- ordered Mo0.5W0.5F5 (space group P-1, No. 2): r2SCAN+rVV10 unit-cell volume 157.4 Å³, number of atoms in the cell 12
- Na(ClO4)Ne4 (space group F-43m, No. 216): PBE0 unit-cell volume 660.8 Å³, number of formula units Z 4
- Ca3AsIBr2 (space group P4/mmm, No. 123): r²SCAN unit-cell volume (Z = 1) 219.3 Å³
- In3Al3P2Sb4 (space group P3m1, No. 156): GGA-PBEsol unit-cell volume (12 atoms) 344.3 Å³
- BaSr2Pd (space group Cmcm, No. 63): GGA-PBEsol unit-cell volume (Z = 4) 622.2 Å³
- HfSn2SiO8 (space group Pmm2): r²SCAN unit-cell volume (24 atoms) 267.3 Å³
- ordered Cd0.875Zn0.125Te (space group P3m1, No. 156): GGA-PBEsol unit-cell volume 534.2 Å³, number of atoms in the cell 16
- GdAlF6 (space group Fm-3m, No. 225): SevenNet-0 (machine-learned potential) unit-cell volume 534.8 Å³, number of formula units Z 4
- AgBr (space group F-43m, No. 216): PBE+D3(BJ) unit-cell volume 241.1 Å³, number of atoms in the cell 8
- Ca4Zn3Si (space group Pmm2, No. 25): r²SCAN unit-cell volume (Z = 1) 206.2 Å³, volume per atom 25.77 Å³
- Fe9Pt2Ge (space group Cmmm, No. 65): GGA-PBE unit-cell volume 303.8 Å³, number of atoms in the cell 24
- Sc6FeCo (space group I4/mmm, No. 139): r²SCAN unit-cell volume (Z = 2) 329.0 Å³
- MgCdSi2As4 (space group Ama2, No. 40): GGA-PBEsol unit-cell volume 767.3 Å³, number of formula units Z 4
- 1T-LiTiS2 (space group P-3m1, No. 164): r²SCAN unit-cell volume 63.49 Å³, number of atoms in the cell 4
- YBiO2Cl2 (space group P2_1/m, No. 11): r2SCAN+D4 unit-cell volume (Z = 2) 220.6 Å³, volume per atom 18.38 Å³
- Cs3RbN6Br2 (space group P4, No. 75): PET-OMat-S (machine-learned potential) unit-cell volume (12 atoms) 339.4 Å³, volume per atom 28.29 Å³
- Sr3BaS4 (space group Pm-3m, No. 221): GGA-PBEsol unit-cell volume 224.2 Å³, number of formula units Z 1
- BaB4O7 (space group P2_12_12, No. 18): r²SCAN unit-cell volume 212.6 Å³, number of atoms in the cell 24, volume per atom 8.860 Å³
- Ni5Si (space group P-62m): mBEEF unit-cell volume 61.58 Å³, number of atoms in the cell 6
- Ag2ZnSiSTe3 (space group Cm, No. 8): GGA-PBEsol unit-cell volume 424.5 Å³, number of atoms in the cell 16
- Cu2ZrSn (space group Fm-3m, No. 225): r²SCAN unit-cell volume (16 atoms) 262.7 Å³
- CaMn2Sb2 (space group P21/m): r²SCAN (remark: doubtful: it relaxed to a cell whose proportions differ from the given one's by over 8%) unit-cell volume (10 atoms) 244.3 Å³, volume per atom 24.43 Å³
- ZnPb3S4 (space group P-1, No. 2): GGA-PBEsol unit-cell volume (8 atoms) 186.2 Å³, volume per atom 23.28 Å³
- LiCu5P2S8 (space group Pm, No. 6): r²SCAN unit-cell volume 279.7 Å³, number of atoms in the cell 16
- In5B2AsSb6 (space group R3m): HSE unit-cell volume (hexagonal axes, 42 atoms) 1219 Å³
- AuCu3In2 (space group Amm2, No. 38): GGA-PBEsol unit-cell volume 186.7 Å³, number of atoms in the cell 12
- FeCo3N (space group Pm-3m, No. 221): r²SCAN unit-cell volume 51.35 Å³, number of formula units Z 1
- PdSeS (space group P2_1/c, No. 14): GGA-PBEsol unit-cell volume (Z = 4) 236.8 Å³
- spinel Li2MgMn3O8: r²SCAN unit-cell volume (56 atoms) 543.8 Å³
- Ta4Pd (space group I4/mmm): OFR2 unit-cell volume 171.5 Å³, number of atoms in the cell 10, volume per atom 17.15 Å³
- GeSb (space group Fm-3m): r²SCAN unit-cell volume (Z = 4) 192.1 Å³
- fcc La (space group Fm-3m, No. 225): GGA-PBE unit-cell volume (4 atoms) 150.7 Å³, volume per atom 37.67 Å³